crystal  space group  theory  result
RbLaS2  R-3m  r²SCAN+rVV10  volume of the conventional unit cell (hexagonal axes) 364.2 Å³; number of formula units Z 3; volume per atom 30.35 Å³
LiPaPt2P2  P-3m1  r²SCAN  volume of the conventional unit cell 101.9 Å³; number of atoms in the cell 6